Simulation summary

Within r2SCAN+rVV10, Bi2Ce4Fe (space group I4/mmm) is found to have an ε2^inter(0.5 eV) of 41, an ε2^inter(0.75 eV) of 24, an ε2^inter(1 eV) of 16, an ε2^inter(1.25 eV) of 9.5, an ε2^inter(1.5 eV) of 10 and an ε2^inter(2 eV) of 15. Within rVV10, Bi3S4 (space group R-3m) (remark: without LO-TO splitting) is found to have a highest Γ-point phonon frequency of 237 cm⁻¹. Within r2SCAN with HSE06 band edges, the Re3Hf–a-HfO2 interface (remark: a learned potential made the glass; doubtful) is found to have a φBp of 4.09 eV. Pt9SbSn2 (space group P4/mmm) was studied in r2SCAN, where its ε2^inter(3 eV) equals 21 and its ε2^inter(5 eV) equals 9.5. HfO6Sc2Sr (space group R-3) was studied in DD-RSH-CAM, where its computed bandgap equals 7.61 eV. Within PBEsol, COZr2 (space group P4mm) is found to have a formation energy of -1.80 eV per atom. Within HSE06, Ag2S3Si (space group Cmc21) is found to have an optical dielectric constant of 5.69, a RI of 2.39, a birefringence Δn of 0.060, a sub-gap reflectivity R of 0.167 and a high-frequency polarizability α∞ of 18.6 Å³ per formula unit. Cu2Sb2Sr (space group P4/nmm) was studied in r2SCAN, from the Fermi surface, where its average plasma frequency equals 4.71 eV. Within r2SCAN shifted to the HSE06 gap, K3NaCu2P2 (space group Pm) is found to have a long-wavelength limit of the optical refractive index n∞ of 2.50, an optical dielectric constant of 6.27, a refractive index n (λ = 589 nm) of 3.22, a birefringence in the long-wavelength limit of 0.499, a birefringence at 589 nm of 1.471 and an E_onset (direct absorption, α = 1/μm) of 2.00 eV. Bi2Mn3Se2 (space group C2/m) was studied in r2SCAN, where its N_3d(EF) of Mn in states/(eV·Mn atom) equals 0.16, its N_6s(EF) of Bi in states/(eV·Bi atom) equals 0.007, its N_6p(EF) of Bi in states/(eV·Bi atom) equals 0.49 and its N_4p(EF) of Se in states/(eV·Se atom) equals 0.22. Within PBEsol, Ag(Au) (site 1 of 2) in AuIn2 (space group P31m) (1 out of 9) is found to have a DOS within ~0.4 eV of EF of 0.415 states/eV per atom. Within r2SCAN, Gd4Hf3O12 (space group P-1) is found to have an oxygen 2p occupation number per atom of 4.9 and an occupied O 2p band center relative to the valence band maximum of -1.99 eV. NbTa2W5 (space group P-4m2) was studied in HSE06, where its DOS within ~0.2 eV of EF equals 0.454 states/eV per atom. Within PET-OMat-S (machine-learned potential), CuFeHf2 (space group Fm-3m) (remark: without LO-TO splitting) is found to have a highest Γ-point phonon frequency of 164 cm⁻¹. cubic CdS(110) grown on Ba2PdF6(100) was studied in r2SCAN+rVV10, where its work of separation equals 0.85 J m⁻², its closest atomic contact across the interface equals 2.26 Å and its interfacial dipole energy equals 1.50 eV. Within HSE06, BaCuGa4Pt2(10-10) surface (space group R-3m) (t_film = 4.9 Å) is found to have a work function of 3.79 eV. Within r2SCAN, Ti10CuSb5 (space group I422) is found to have a computed Eg (with SOC) of 0.00 eV. Within r2SCAN, SrCu4Ge2 (space group Cmmm) is found to have a small-sphere absorption in water over the 400–700 nm range of 23 μm²/μm³ and a small-sphere absorption in water over the 700–1350 nm range of 7.6 μm²/μm³. Within HSE06 with spin–orbit coupling, electrons in MgSb2Sr2 (space group Cmc21) is found to have a Seebeck coefficient S at T = 600 K and doping concentration 1e+18 cm⁻³ of -466 μV/K, a Seebeck coefficient S at T = 600 K and doping concentration 1e+19 cm⁻³ of -272 μV/K and a Seebeck coefficient S at T = 600 K and doping concentration 1e+20 cm⁻³ of -107 μV/K. C6H8N10 (space group P21/c) was studied in DD-r2SCANH, where its Eg^dir − Eg (DD-r2SCANH) equals 0.13 eV. NaZr3N4 (space group Pm-3m) was studied in r2SCAN, where its volume per atom equals 11.9 A^3/atom. Neutral Ta(i) in C4NbTa4Ti3 (space group P3m1) (supercell size: 48 atoms, reference: pure elements) was studied in SCAN+rVV10 (remark: doubtful: it includes the strain energy of another functional's geometry), where its defect formation energy equals 4.00 eV. Within r2SCAN, Ca2GaIr2 (space group C2/c) is found to have an ε2^inter(0.5 eV) of 31, an ε2^inter(0.75 eV) of 27, an ε2^inter(1 eV) of 22, an ε2^inter(1.25 eV) of 19, an ε2^inter(1.5 eV) of 18 and an ε2^inter(2 eV) of 15. Within r2SCAN, the 121Sb Mössbauer spectrum of AsCu12S16Sb3 (space group Amm2) is found to have a mean isomer shift δ with respect to InSb of -0.89 mm/s. Cs2AgBi (space group Cmcm) was studied in r2SCAN+rVV10, where its mean atoms-in-molecules (AIM) basin volume for Cs equals 41.9 Å3, its mean atoms-in-molecules (AIM) basin volume for Ag equals 35.0 Å3 and its mean atoms-in-molecules (AIM) basin volume for Bi equals 51.5 Å3. V(Ba) in podlesnoite (BaC2Ca2F2O6) was studied in r2SCAN with HSE06 band edges (remark: further charges may be stable), where its zero-phonon energy for electron capture at a centre of charge -1 equals 4.56 eV, its E_rel (e⁻ capture at q = -1) equals 1.37 eV, its ⟨ħω⟩ (e⁻ capture, initial q = -1) equals 77 meV, its S (Huang–Rhys, lower bound) for e⁻ capture at q = -1 equals 17.8, its classical ΔEb for nonradiative electron capture at charge -1 equals 1.85 eV and its free-to-bound emission peak (radiative electron capture, initial q = -1) equals 3.19 eV. Within r2SCAN+rVV10, BaCuSe2 (space group P4/nmm) is found to have a lightness (L*) of 44, a CIELAB a* (+ red, − green) of 13 and a colour coordinate C* (CIELAB) of 14. Within r2SCAN, ScZrN (space group P-6m2) is found to have a mean ε2 over 800–2500 nm (interband only, no Drude term) of 34. Within HSE06, S(O) in a-Nb28.57O71.43 (site average) (remark: this method missed its lab check; a learned potential made the glass) is found to have a vertical transition level (-1 → 0) relative to the valence band maximum of 3.11 eV and an energy separation from the vertical -1 → 0 level up to the conduction band edge of 1.20 eV. a TiN(001)/TiO2-ended SrTiO3(001) stack was studied in r2SCAN+rVV10, where its interfacial distance equals 1.91 Å. AsCl6CsMg (space group P312) was studied in r2SCAN+rVV10, where its nearest-neighbour As–Cl distance equals 2.50 Å, its nearest-neighbour Mg–Cl distance equals 2.50 Å and its nearest-neighbour Cs–Cl distance equals 3.42 Å. Al2Fe3Ga (space group Pmmm) was studied in r2SCAN, where its electronic DOS at the Fermi energy equals 0.22 per eV per atom.